K2AgAuF6 (space group I4/mmm) | r²SCAN | m*_DOS (electrons): 3.6 m₀ | electron effective density of states (Nc) at room temperature: 1.7e+20 per cm³ | energy difference between the first and second conduction bands: 3.08 eV | hole mass: 1.1 m₀ | m*_DOS,h: 3.3 m₀ | N_V (300 K): 1.5e+20 per cm³
Li2TlBr3 (space group P-4m2) | r2SCAN+rVV10 | m*_DOS (electrons): 0.41 m₀ | electron effective density of states (Nc) at room temperature: 6.6e+18 per cm³ | energy difference between the first and second conduction bands: 1.92 eV | hole mass: 1.4 m₀ | m*_DOS,h: 4.0 m₀ | N_V (300 K): 2e+20 per cm³
Sn(PO4)F (space group Pnma) | r²SCAN | m*_DOS (electrons): 0.49 m₀ | electron effective density of states (Nc) at room temperature: 8.6e+18 per cm³ | energy difference between the first and second conduction bands: 1.27 eV | hole mass: 4.8 m₀ | m*_DOS,h: 9.5 m₀ | N_V (300 K): 7.4e+20 per cm³
ZnMn(SeO4)2 (space group I-4m2) | r2SCAN+U | m*_DOS (electrons): 0.38 m₀ | electron effective density of states (Nc) at room temperature: 5.9e+18 per cm³ | energy difference from the first conduction band to the next with the same spin: 1.61 eV | hole mass: 7.2 m₀ | m*_DOS,h: 6.3 m₀ | N_V (300 K): 4e+20 per cm³
NaBa3NbS6 (space group R-3c) | r2SCAN+rVV10 | m*_DOS (electrons): 1.9 m₀ | electron effective density of states (Nc) at room temperature: 6.5e+19 per cm³ | energy difference between the first and second conduction bands: 0.00 eV | hole mass: 2.4 m₀ | m*_DOS,h: 5.9 m₀ | N_V (300 K): 3.6e+20 per cm³
Cs2NiAuBr6 (space group I4/mmm) | r2SCAN+U+rVV10 | m*_DOS (electrons): 5.1 m₀ | electron effective density of states (Nc) at room temperature: 2.9e+20 per cm³ | energy difference from the first conduction band to the next with the same spin: 0.50 eV | hole mass: 0.47 m₀ | m*_DOS,h: 1.7 m₀ | N_V (300 K): 5.5e+19 per cm³
ZnB3O4(OH)3 (space group P21/c) | r²SCAN | m*_DOS (electrons): 0.57 m₀ | electron effective density of states (Nc) at room temperature: 1.1e+19 per cm³ | energy difference between the first and second conduction bands: 1.33 eV | hole mass: 8.0 m₀ | m*_DOS,h: 8.2 m₀ | N_V (300 K): 5.9e+20 per cm³
CaGeTe2 (space group Pm) | r2SCAN+rVV10 | m*_DOS (electrons): 0.94 m₀ | electron effective density of states (Nc) at room temperature: 2.3e+19 per cm³ | energy difference between the first and second conduction bands: 0.34 eV | hole mass: 0.51 m₀ | m*_DOS,h: 1.2 m₀ | N_V (300 K): 3.1e+19 per cm³